DFT results

We ran r²SCAN on LaTiB4 (P6/mmm, hexagonal) and found that its states at the Fermi level is 0.31 per eV per atom. When Nb6GaSn (Amm2) is calculated with r²SCAN, the states at the Fermi level is 0.56 per eV per atom. When Mg8Pt2Ge (C2/m) is calculated with r²SCAN, the states at the Fermi level is 0.30 per eV per atom. We ran r²SCAN on SrCo2P4 (I4/mmm) and found that its states at the Fermi level is 0.44 per eV per atom. We ran r²SCAN on SrRh2GeP (I4mm, tetragonal) and found that its states at the Fermi level is 0.39 per eV per atom. We ran r2SCAN+rVV10 on MnNbS5 (P2_1/m, monoclinic) and found that its states at the Fermi level is 0.38 per eV per atom. When Ba8IrPdAu2 (P2/m, monoclinic) is calculated with r²SCAN, the states at the Fermi level is 0.48 per eV per atom. We ran r²SCAN on Ca2Au7Zn (P-4m2, tetragonal) and found that its states at the Fermi level is 0.39 per eV per atom. We ran r2SCAN+rVV10 on Ba7SrAu3 (Cm, monoclinic) and found that its states at the Fermi level is 0.72 per eV per atom. We ran r²SCAN on CaZn6Ga2 (P4/mmm, tetragonal) and found that its states at the Fermi level is 0.24 per eV per atom. We ran r²SCAN on Cu3Au5 (P4/mmm, tetragonal) and found that its states at the Fermi level is 0.28 per eV per atom. We ran r²SCAN on ZrPtIn (P-62c) and found that its states at the Fermi level is 0.35 per eV per atom.